First-principles data

Sc6SiP2Te3 (space group C2/m); r2SCAN meta-GGA; E_hull: 33 meV per atom; atomization energy per atom: 4.95 eV atom⁻¹; N(E_F): 0.38 per eV per atom; unenhanced Sommerfeld coefficient γ: 10.8 mJ/(mol K²); density: 4.61 g/cm³; heat of formation with spin-orbit effects included: -1.412 eV atom⁻¹
K3Cr2VTe6 (space group No. 12); r2SCAN+rVV10; E_hull: 4 meV per atom; atomization energy per atom: 3.33 eV atom⁻¹; N(E_F): 0.22 per eV per atom; unenhanced Sommerfeld coefficient γ: 6.1 mJ/(mol K²); density: 4.93 g/cm³; heat of formation with spin-orbit effects included: -0.807 eV atom⁻¹
Ni3Sb (space group No. 221); PBEsol+DMFT; γ: 16.056 mJ/(mol K²)
ZnAl2SeS3 (space group P1); r2SCAN meta-GGA; vibrational entropy at 50 K: 16.8 J/(mol K); vibrational entropy at 100 K: 55.3 J/(mol K); vibrational entropy at 200 K: 128.8 J/(mol K); vibrational entropy at 298 K: 185.5 J/(mol K); vibrational entropy at 600 K: 298.2 J/(mol K); vibrational entropy at 1000 K: 385.7 J/(mol K)
MnWB (space group No. 127); PBEsol+DMFT; γ: 12.009 mJ/(mol K²)
Hf2Ti4Au3C3 (space group C2/c); r2SCAN meta-GGA; E_hull: 34 meV per atom; atomization energy per atom: 6.15 eV atom⁻¹; N(E_F): 0.60 per eV per atom; unenhanced Sommerfeld coefficient γ: 17.0 mJ/(mol K²); density: 11.16 g/cm³; heat of formation with spin-orbit effects included: -0.791 eV atom⁻¹
AuSbAs (space group No. 198); r2SCAN+rVV10, harmonic; highest frequency in the r²SCAN phonon dispersion: 203 cm⁻¹; vib. entropy (298 K, r2SCAN): 121.5 J/(mol K); largest imaginary phonon frequency (r2SCAN, given as negative, 0 if none): 0 cm⁻¹; single-axis r.m.s. atomic displacement √⟨u²⟩ of Sb at T = 0 K (r2SCAN meta-GGA): 0.0374 Å; average vibrational frequency of Sb (r2SCAN): 125 cm⁻¹; mean force constant of Sb (r2SCAN): 128 N/m
hcp Zn (space group P63/mmc); r2SCAN meta-GGA; C_v(50 K): 10.7 J/(mol K); C_v(100 K): 18.9 J/(mol K); C_v(200 K): 23.1 J/(mol K); C_v(298 K): 24.1 J/(mol K); C_v(600 K): 24.7 J/(mol K); C_v(1000 K): 24.9 J/(mol K) [experimental value: heat capacity 25.5 J/(mol K)]
La4SI5 (space group C2/m); r2SCAN+rVV10; E_hull: 0.0 meV per atom; atomization energy per atom: 4.50 eV atom⁻¹; N(E_F): 0.29 per eV per atom; unenhanced Sommerfeld coefficient γ: 6.9 mJ/(mol K²); density: 5.63 g/cm³; heat of formation with spin-orbit effects included: -1.760 eV atom⁻¹
BaAg4F12 (space group No. 229); r2SCAN meta-GGA; E_hull: 32 meV per atom; atomization energy per atom: 3.19 eV atom⁻¹; N(E_F): 0.33 per eV per atom; unenhanced Sommerfeld coefficient γ: 13.4 mJ/(mol K²); density: 4.47 g/cm³
Nb2Se5 (space group No. 12); PBEsol+DMFT; γ: 3.752 mJ/(mol K²)
EuPdIn4 (space group No. 63); r2SCAN meta-GGA; E_hull: 0.0 meV per atom; atomization energy per atom: 3.23 eV atom⁻¹; N(E_F): 0.40 per eV per atom; unenhanced Sommerfeld coefficient γ: 5.70 mJ/(mol K²); density: 8.30 g/cm³
Hf4NbWN6 (space group Amm2); PBEsol+DMFT; γ: 9.22 mJ/(mol K²)
Th2PbC (space group No. 166), element: Pb; r2SCAN, harmonic, at constant volume; constant-volume heat capacity at 298 K (r2SCAN, harmonic approximation): 92.8 J/(mol K)
SiO2-MgO-TiO2 glass (39 mol% MgO and 5 mol% TiO2, balance SiO2); r2SCAN+rVV10 (remark: a learned potential made the glass); vibrational entropy S_vib at 300 K: 1.78 k_B per atom; vibrational zero-point energy: 93.0 meV per atom
Dy4CrGa12 (space group No. 229); r2SCAN meta-GGA; E_hull: 19 meV per atom; N(E_F): 0.31 per eV per atom; unenhanced Sommerfeld coefficient γ: 12.2 mJ/(mol K²); density: 8.07 g/cm³; total magnetization excluding 4f moments: 3.13 μB per formula unit
Cu2ZnSiTe2S2 (space group Fmm2); r2SCAN, harmonic; r2SCAN first phonon gap ω_top/ω_bottom (no gap = 1): 1.17; zero-point energy (ZPE) calculated with r2SCAN: 34.0 meV per atom; vib. entropy (298 K, r2SCAN): 272.8 J/(mol K)
Sr6PdPt (space group Amm2); r2SCAN+rVV10; E_hull: 19 meV per atom; atomization energy per atom: 3.20 eV atom⁻¹; N(E_F): 0.44 per eV per atom; unenhanced Sommerfeld coefficient γ: 8.32 mJ/(mol K²); density: 4.52 g/cm³; heat of formation with spin-orbit effects included: -0.401 eV atom⁻¹
InPaO4 (space group C2/c); r2SCAN, harmonic, at constant volume; constant-volume heat capacity at 298 K (r2SCAN, harmonic approximation): 120.6 J/(mol K)
VFeSb (space group No. 194), +1.5% uniaxial deformation along [1-100]; PBEsol+DMFT; γ: 18.393 mJ/(mol K²)
Li2Ag3NpS6 (space group C2/m); r2SCAN meta-GGA; E_hull: 90 meV per atom; atomization energy per atom: 3.64 eV atom⁻¹; N(E_F): 0.36 per eV per atom; unenhanced Sommerfeld coefficient γ: 10.2 mJ/(mol K²); density: 5.62 g/cm³; heat of formation with spin-orbit effects included: -0.832 eV atom⁻¹
YCrS3 (space group No. 62); r2SCAN meta-GGA; vibrational entropy at 50 K: 9.5 J/(mol K); vibrational entropy at 100 K: 37.0 J/(mol K); vibrational entropy at 200 K: 93.5 J/(mol K); vibrational entropy at 298 K: 136.5 J/(mol K); vibrational entropy at 600 K: 218.5 J/(mol K); vibrational entropy at 1000 K: 281.5 J/(mol K)
Y10Sn4C3 (space group No. 139); r2SCAN meta-GGA; E_hull: 0.0 meV per atom; atomization energy per atom: 5.34 eV atom⁻¹; N(E_F): 0.37 per eV per atom; unenhanced Sommerfeld coefficient γ: 14.8 mJ/(mol K²); density: 5.58 g/cm³; heat of formation with spin-orbit effects included: -0.806 eV atom⁻¹
MgRu2Ga2 (space group P4/mbm); r2SCAN meta-GGA; E_hull: 0.0 meV per atom; atomization energy per atom: 4.32 eV atom⁻¹; N(E_F): 0.36 per eV per atom; unenhanced Sommerfeld coefficient γ: 4.25 mJ/(mol K²); density: 8.27 g/cm³
Hf5Sn2C3 (space group No. 166); r2SCAN meta-GGA; E_hull: 0.0 meV per atom; atomization energy per atom: 7.02 eV atom⁻¹; N(E_F): 0.25 per eV per atom; unenhanced Sommerfeld coefficient γ: 5.9 mJ/(mol K²); density: 11.84 g/cm³; heat of formation with spin-orbit effects included: -0.904 eV atom⁻¹
MgIrCoAl (space group No. 216), (110) surface, thickness t = 8.4 Å; PBEsol+DMFT; γ: 29.176 mJ/(mol K²)
RuRhPt4 (space group No. 123); r2SCAN meta-GGA; E_hull: 11 meV per atom; atomization energy per atom: 5.76 eV atom⁻¹; N(E_F): 1.04 per eV per atom; unenhanced Sommerfeld coefficient γ: 14.76 mJ/(mol K²); density: 18.43 g/cm³; heat of formation with spin-orbit effects included: -0.014 eV atom⁻¹
La4Ir2Au5 (space group No. 10); r2SCAN meta-GGA; E_hull: 57 meV per atom; atomization energy per atom: 5.09 eV atom⁻¹; N(E_F): 0.47 per eV per atom; unenhanced Sommerfeld coefficient γ: 12.3 mJ/(mol K²); density: 11.86 g/cm³; heat of formation with spin-orbit effects included: -0.804 eV atom⁻¹
Ce4US5 (space group No. 87); r2SCAN meta-GGA; E_hull: 12 meV per atom; atomization energy per atom: 5.83 eV atom⁻¹; N(E_F): 0.85 per eV per atom; unenhanced Sommerfeld coefficient γ: 20.0 mJ/(mol K²); density: 6.64 g/cm³; heat of formation with spin-orbit effects included: -2.206 eV atom⁻¹
Mg3Sn2 (space group No. 167); r2SCAN meta-GGA; E_hull: 86 meV per atom; atomization energy per atom: 2.48 eV atom⁻¹; N(E_F): 0.16 per eV per atom; unenhanced Sommerfeld coefficient γ: 1.85 mJ/(mol K²); density: 4.11 g/cm³; heat of formation with spin-orbit effects included: -0.150 eV atom⁻¹
TaNb2Tc3 (space group No. 123); r2SCAN meta-GGA; E_hull: 1 meV per atom; atomization energy per atom: 7.07 eV atom⁻¹; N(E_F): 0.26 per eV per atom; unenhanced Sommerfeld coefficient γ: 3.66 mJ/(mol K²); density: 11.43 g/cm³; heat of formation with spin-orbit effects included: -0.476 eV atom⁻¹
Ta3CrAl2C2 (space group No. 156); PBEsol+DMFT; γ: 9.072 mJ/(mol K²)